tetragonal HoB2C2 in P4/mbm was studied in HSE, where its undoped Seebeck coefficient (300 K) equals -5 μV/K, its undoped Seebeck coefficient (600 K) equals -9 μV/K and its undoped Seebeck coefficient (900 K) equals -12 μV/K.

wurtzite-stannite Cu2HgGeS4 was studied in r2SCAN + spin-orbit coupling (remark: The undoped crystal's own electrons and holes change the coefficient by 10 μV/K or more up to 10¹⁹ per cm³ at 600 K and up to 10²⁰ at 900 K, and the second set's often at heavier doping and lower temperature too. Those values, of which some even have their sign reversed, hang on the gap, and on giving electrons and holes the same relaxation time. r2SCAN usually makes a gap too narrow. HSE06 gives these bands a gap of 1.18 eV), where its undoped Seebeck coefficient (a, 300 K) equals -407 μV/K, its undoped Seebeck coefficient (a, 600 K) equals -212 μV/K, its undoped Seebeck coefficient (a, 900 K) equals -147 μV/K, its undoped Seebeck coefficient (b, 300 K) equals -517 μV/K, its undoped Seebeck coefficient (b, 600 K) equals -257 μV/K and its undoped Seebeck coefficient (b, 900 K) equals -180 μV/K.

Within r2SCAN + spin-orbit coupling, monoclinic ordered AuTe0.5S0.5 in Cm (remark: The undoped crystal's own electrons and holes change the coefficient by 10 μV/K or more up to 10²⁰ per cm³ at 300 K, up to 10²¹ at 600 K and up to 10²¹ at 900 K, and the second set's often at heavier doping and lower temperature too. Those values, of which some even have their sign reversed, hang on the overlap, and on giving electrons and holes the same relaxation time. r2SCAN can close a real gap. HSE06 gives these bands no gap) is found to have a undoped Seebeck coefficient (best conducting, 300 K) of -8 μV/K, a undoped Seebeck coefficient (best conducting, 600 K) of -13 μV/K, a undoped Seebeck coefficient (best conducting, 900 K) of -18 μV/K, a undoped Seebeck coefficient (second, 300 K) of -17 μV/K, a undoped Seebeck coefficient (second, 600 K) of -27 μV/K and a undoped Seebeck coefficient (second, 900 K) of -31 μV/K.

Within r2SCAN + spin-orbit coupling, Y4C7 in P21/c (remark: The undoped crystal's own electrons and holes change the coefficient by 10 μV/K or more up to 10¹⁹ per cm³ at 300 K, up to 10²⁰ at 600 K and up to 10²⁰ at 900 K, and the second set's often at heavier doping and lower temperature too. Those values, of which some even have their sign reversed, hang on the gap, and on giving electrons and holes the same relaxation time. r2SCAN usually makes a gap too narrow. HSE06 gives these bands a gap of 0.33 eV) is found to have a undoped Seebeck coefficient (300 K) of -57 μV/K, a undoped Seebeck coefficient (600 K) of -44 μV/K and a undoped Seebeck coefficient (900 K) of -46 μV/K.

monoclinic SbTeSe in C2/m was studied in r2SCAN + spin-orbit coupling (remark: The undoped crystal's own electrons and holes change the coefficient by 10 μV/K or more up to 10¹⁹ per cm³ at 300 K, up to 10²⁰ at 600 K and up to 10²⁰ at 900 K, and the second set's often at heavier doping and lower temperature too. Those values, of which some even have their sign reversed, hang on the overlap, and on giving electrons and holes the same relaxation time. r2SCAN can close a real gap. HSE06 gives these bands a gap of 0.21 eV), where its undoped Seebeck coefficient (third, 300 K) equals 114 μV/K, its undoped Seebeck coefficient (third, 600 K) equals 182 μV/K and its undoped Seebeck coefficient (third, 900 K) equals 147 μV/K.

Within r2SCAN + spin-orbit coupling, tetragonal Be2GeSiAs4 in I-4 (remark: The undoped crystal's own electrons and holes change the coefficient by 10 μV/K or more up to 10¹⁸ per cm³ at 900 K, and the second set's often at heavier doping and lower temperature too. Those values hang on the gap, and on giving electrons and holes the same relaxation time. r2SCAN usually makes a gap too narrow. HSE06 gives these bands a gap of 1.15 eV) is found to have a undoped Seebeck coefficient (600 K) of 30 μV/K and a undoped Seebeck coefficient (900 K) of 68 μV/K.

Within r2SCAN + spin-orbit coupling, monoclinic diindium tritelluride in Cc (remark: The undoped crystal's own electrons and holes change the coefficient by 10 μV/K or more up to 10¹⁸ per cm³ at 900 K, and the second set's often at heavier doping and lower temperature too. Those values hang on the gap, and on giving electrons and holes the same relaxation time. r2SCAN usually makes a gap too narrow. HSE06 gives these bands a gap of 1.03 eV) is found to have a undoped Seebeck coefficient (best conducting, 600 K) of -94 μV/K, a undoped Seebeck coefficient (best conducting, 900 K) of -16 μV/K, a undoped Seebeck coefficient (second, 600 K) of -484 μV/K, a undoped Seebeck coefficient (second, 900 K) of -293 μV/K, a undoped Seebeck coefficient (third, 600 K) of -621 μV/K and a undoped Seebeck coefficient (third, 900 K) of -484 μV/K.

Within r2SCAN + spin-orbit coupling, tetragonal Ag2InGaS4 in I-4 (remark: The undoped crystal's own electrons and holes change the coefficient by 10 μV/K or more up to 10¹⁸ per cm³ at 900 K, and the second set's often at heavier doping and lower temperature too. Those values hang on the gap, and on giving electrons and holes the same relaxation time. r2SCAN usually makes a gap too narrow. HSE06 gives these bands a gap of 1.83 eV) is found to have a undoped Seebeck coefficient (600 K) of -752 μV/K and a undoped Seebeck coefficient (900 K) of -512 μV/K.

Cd3SiO5 in P4/nmm was studied in r2SCAN + spin-orbit coupling, where its undoped Seebeck coefficient (a, 900 K) equals -620 μV/K and its undoped Seebeck coefficient (c, 900 K) equals -706 μV/K.

Within r2SCAN + spin-orbit coupling, orthorhombic CuAsS2 in Pnma (remark: The undoped crystal's own electrons and holes change the coefficient by 10 μV/K or more up to 10¹⁹ per cm³ at 600 K and up to 10²⁰ at 900 K, and the second set's often at heavier doping and lower temperature too. Those values, of which some even have their sign reversed, hang on the gap, and on giving electrons and holes the same relaxation time. r2SCAN usually makes a gap too narrow) is found to have a undoped Seebeck coefficient (c, 300 K) of 184 μV/K, a undoped Seebeck coefficient (c, 600 K) of 274 μV/K and a undoped Seebeck coefficient (c, 900 K) of 270 μV/K.

Within HSE06 + spin-orbit coupling, monoclinic Ba3Cd2Sb4 in C2/m is found to have a undoped Seebeck coefficient (third, 300 K) of 53 μV/K, a undoped Seebeck coefficient (third, 600 K) of 92 μV/K and a undoped Seebeck coefficient (third, 900 K) of 135 μV/K.

Si2BP in I-42d was studied in r2SCAN + spin-orbit coupling (remark: The undoped crystal's own electrons and holes change the coefficient by 10 μV/K or more up to 10¹⁸ per cm³ at 600 K and up to 10¹⁹ at 900 K, and the second set's often at heavier doping and lower temperature too. Those values hang on the gap, and on giving electrons and holes the same relaxation time. r2SCAN usually makes a gap too narrow. HSE06 gives these bands a gap of 0.93 eV), where its undoped Seebeck coefficient (300 K) equals -56 μV/K, its undoped Seebeck coefficient (600 K) equals -17 μV/K and its undoped Seebeck coefficient (900 K) equals 4 μV/K.

monoclinic Ag2HgSiTe3Se in Cm was studied in HSE06 + spin-orbit coupling, where its undoped Seebeck coefficient (600 K) equals -305 μV/K and its undoped Seebeck coefficient (900 K) equals -254 μV/K.

rhombohedral LaMg3Sb3 in R-3 was studied in r2SCAN + spin-orbit coupling (remark: The undoped crystal's own electrons and holes change the coefficient by 10 μV/K or more up to 10¹⁸ per cm³ at 900 K, and the second set's often at heavier doping and lower temperature too. Those values hang on the gap, and on giving electrons and holes the same relaxation time. r2SCAN usually makes a gap too narrow. HSE06 gives these bands a gap of 0.97 eV), where its undoped Seebeck coefficient (a, 600 K) equals -267 μV/K, its undoped Seebeck coefficient (a, 900 K) equals -169 μV/K, its undoped Seebeck coefficient (c, 600 K) equals 801 μV/K and its undoped Seebeck coefficient (c, 900 K) equals 568 μV/K.

hexagonal YInSeS in P-6m2 was studied in r2SCAN + spin-orbit coupling (remark: The undoped crystal's own electrons and holes change the coefficient by 10 μV/K or more up to 10¹⁸ per cm³ at 900 K, and the second set's often at heavier doping and lower temperature too. Those values hang on the gap, and on giving electrons and holes the same relaxation time. r2SCAN usually makes a gap too narrow. HSE06 gives these bands a gap of 1.16 eV), where its undoped Seebeck coefficient (600 K) equals 439 μV/K and its undoped Seebeck coefficient (900 K) equals 312 μV/K.

hexagonal CaCdPb in P-62m was studied in r2SCAN + spin-orbit coupling (remark: The undoped crystal's own electrons and holes change the coefficient by 10 μV/K or more up to 10²⁰ per cm³ at 300 K, up to 10²¹ at 600 K and up to 10²¹ at 900 K, and the second set's often at heavier doping and lower temperature too. Those values, of which some even have their sign reversed, hang on the overlap, and on giving electrons and holes the same relaxation time. r2SCAN can close a real gap. HSE06 gives these bands no gap), where its undoped Seebeck coefficient (a, 300 K) equals -31 μV/K, its undoped Seebeck coefficient (a, 600 K) equals -53 μV/K, its undoped Seebeck coefficient (a, 900 K) equals -64 μV/K, its undoped Seebeck coefficient (c, 300 K) equals -21 μV/K, its undoped Seebeck coefficient (c, 600 K) equals -38 μV/K and its undoped Seebeck coefficient (c, 900 K) equals -47 μV/K.

Within HSE06 + spin-orbit coupling, tetragonal silicon ditelluride in I-42d is found to have a undoped Seebeck coefficient (900 K) of -113 μV/K.

Within HSE06 + spin-orbit coupling, monoclinic CuMo2SbO8 in C2/c is found to have a undoped Seebeck coefficient (best conducting, 900 K) of -831 μV/K, a undoped Seebeck coefficient (second, 900 K) of -760 μV/K and a undoped Seebeck coefficient (third, 900 K) of -256 μV/K.

BiTeI in P3m1 was studied in r2SCAN + spin-orbit coupling (remark: The undoped crystal's own electrons and holes change the coefficient by 10 μV/K or more up to 10¹⁹ per cm³ at 600 K and up to 10¹⁹ at 900 K, and the second set's often at heavier doping and lower temperature too. Those values, of which some even have their sign reversed, hang on the gap, and on giving electrons and holes the same relaxation time. r2SCAN usually makes a gap too narrow. HSE06 gives these bands a gap of 0.44 eV), where its undoped Seebeck coefficient (300 K) equals -116 μV/K, its undoped Seebeck coefficient (600 K) equals -80 μV/K and its undoped Seebeck coefficient (900 K) equals -64 μV/K.

Within r2SCAN + spin-orbit coupling, monoclinic praseodymium pentaphosphide in P21/m (remark: The undoped crystal's own electrons and holes change the coefficient by 10 μV/K or more up to 10¹⁸ per cm³ at 300 K, up to 10²⁰ at 600 K and up to 10²⁰ at 900 K, and the second set's often at heavier doping and lower temperature too. Those values, of which some even have their sign reversed, hang on the gap, and on giving electrons and holes the same relaxation time. r2SCAN usually makes a gap too narrow. In the DFT code and without spin-orbit coupling, HSE06 gives these bands a gap of 0.53 eV) is found to have a undoped Seebeck coefficient (300 K) of -49 μV/K, a undoped Seebeck coefficient (600 K) of -47 μV/K and a undoped Seebeck coefficient (900 K) of -50 μV/K.

trigonal BiPdSbO6 in P312 was studied in r2SCAN + spin-orbit coupling (remark: The undoped crystal's own electrons and holes change the coefficient by 10 μV/K or more up to 10¹⁹ per cm³ at 900 K, and the second set's often at heavier doping and lower temperature too. Those values hang on the gap, and on giving electrons and holes the same relaxation time. r2SCAN usually makes a gap too narrow. HSE06 gives these bands a gap of 1.62 eV), where its undoped Seebeck coefficient (a, 600 K) equals -546 μV/K, its undoped Seebeck coefficient (a, 900 K) equals -361 μV/K, its undoped Seebeck coefficient (c, 600 K) equals -243 μV/K and its undoped Seebeck coefficient (c, 900 K) equals -190 μV/K.

monoclinic lanthanum pentaphosphide in P21/m was studied in r2SCAN + spin-orbit coupling (remark: The undoped crystal's own electrons and holes change the coefficient by 10 μV/K or more up to 10¹⁸ per cm³ at 300 K, up to 10¹⁹ at 600 K and up to 10²⁰ at 900 K, and the second set's often at heavier doping and lower temperature too. Those values, of which some even have their sign reversed, hang on the gap, and on giving electrons and holes the same relaxation time. r2SCAN usually makes a gap too narrow. HSE06 gives these bands a gap of 0.61 eV), where its undoped Seebeck coefficient (third, 300 K) equals -362 μV/K, its undoped Seebeck coefficient (third, 600 K) equals -239 μV/K and its undoped Seebeck coefficient (third, 900 K) equals -182 μV/K.

orthorhombic K2SrCdSb2 in Pmc21 was studied in r2SCAN + spin-orbit coupling (remark: The undoped crystal's own electrons and holes change the coefficient by 10 μV/K or more up to 10¹⁸ per cm³ at 600 K and up to 10¹⁹ at 900 K, and the second set's often at heavier doping and lower temperature too. Those values hang on the gap, and on giving electrons and holes the same relaxation time. r2SCAN usually makes a gap too narrow. HSE06 gives these bands a gap of 0.73 eV), where its undoped Seebeck coefficient (c, 300 K) equals -219 μV/K, its undoped Seebeck coefficient (c, 600 K) equals -158 μV/K and its undoped Seebeck coefficient (c, 900 K) equals -112 μV/K.

Within HSE06 + spin-orbit coupling, rhombohedral SrAg4Sb2 in R-3m is found to have a undoped Seebeck coefficient (300 K) of -15 μV/K, a undoped Seebeck coefficient (600 K) of -27 μV/K and a undoped Seebeck coefficient (900 K) of -34 μV/K.

triclinic In2SiS3 in P-1 was studied in HSE06 + spin-orbit coupling, where its undoped Seebeck coefficient (600 K) equals -12 μV/K and its undoped Seebeck coefficient (900 K) equals 9 μV/K.

Within r2SCAN + spin-orbit coupling, CdZnSe2 in Cm is found to have a undoped Seebeck coefficient (best conducting, 900 K) of -475 μV/K, a undoped Seebeck coefficient (second, 900 K) of -552 μV/K and a undoped Seebeck coefficient (third, 900 K) of -536 μV/K.

monoclinic SrGe3S4 in Pm was studied in r2SCAN + spin-orbit coupling (remark: The undoped crystal's own electrons and holes change the coefficient by 10 μV/K or more up to 10¹⁸ per cm³ at 900 K, and the second set's often at heavier doping and lower temperature too. Those values hang on the gap, and on giving electrons and holes the same relaxation time. r2SCAN usually makes a gap too narrow. HSE06 gives these bands a gap of 1.19 eV), where its undoped Seebeck coefficient (600 K) equals -409 μV/K and its undoped Seebeck coefficient (900 K) equals -260 μV/K.

tetragonal Li4SrN2 in I41/amd was studied in r2SCAN + spin-orbit coupling (remark: The undoped crystal's own electrons and holes change the coefficient by 10 μV/K or more up to 10¹⁸ per cm³ at 900 K, and the second set's often at heavier doping and lower temperature too. Those values hang on the gap, and on giving electrons and holes the same relaxation time. r2SCAN usually makes a gap too narrow. HSE06 gives these bands a gap of 1.83 eV), where its undoped Seebeck coefficient (a, 900 K) equals -659 μV/K and its undoped Seebeck coefficient (c, 900 K) equals -739 μV/K.

Sb2S3 in C2/m was studied in r2SCAN + spin-orbit coupling (remark: The undoped crystal's own electrons and holes change the coefficient by 10 μV/K or more up to 10¹⁸ per cm³ at 900 K, and the second set's often at heavier doping and lower temperature too. Those values hang on the gap, and on giving electrons and holes the same relaxation time. r2SCAN usually makes a gap too narrow. HSE06 gives these bands a gap of 1.55 eV), where its undoped Seebeck coefficient (best conducting, 600 K) equals -638 μV/K and its undoped Seebeck coefficient (best conducting, 900 K) equals -454 μV/K.

Within r2SCAN + spin-orbit coupling, orthorhombic PtGeSe in Pca21 (remark: The undoped crystal's own electrons and holes change the coefficient by 10 μV/K or more up to 10¹⁸ per cm³ at 600 K and up to 10¹⁹ at 900 K, and the second set's often at heavier doping and lower temperature too. Those values, of which some even have their sign reversed, hang on the gap, and on giving electrons and holes the same relaxation time. r2SCAN usually makes a gap too narrow. HSE06 gives these bands a gap of 0.86 eV) is found to have a undoped Seebeck coefficient (c, 300 K) of -662 μV/K, a undoped Seebeck coefficient (c, 600 K) of -292 μV/K and a undoped Seebeck coefficient (c, 900 K) of -194 μV/K.

Zn2Si2SbAs3 in C2 was studied in HSE06 + spin-orbit coupling, where its undoped Seebeck coefficient (best conducting, 900 K) equals -254 μV/K, its undoped Seebeck coefficient (second, 900 K) equals -260 μV/K and its undoped Seebeck coefficient (third, 900 K) equals -74 μV/K.

monoclinic Ba6BiP3 in P21/m was studied in HSE06 + spin-orbit coupling, where its undoped Seebeck coefficient (900 K) equals 92 μV/K.